Computed values

Formula, Symmetry, System, Theory, Calculated bandgap energy [eV]
calcium acetylide, "C2/m, no. 12", -, HSE, 2.68
GaAl4N2P3, R3m, "+1.6% biaxial strain in the (10-10) plane, other dimensions held", GGA-PBEsol, 0.00